r²SCAN predicts that La6ScMg5 (Cmmm) (remark: metallic, and in good metals electrons carry most of the heat) has a bulk-to-shear modulus ratio of 1.72, a longitudinal speed of sound of 3.72 km/s, a vt of 2.13 km/s, a Debye sound velocity vD of 2.37 km/s, a Debye temperature θD of 223 K and a minimum lattice contribution to the thermal conductivity of 0.45 W/mK.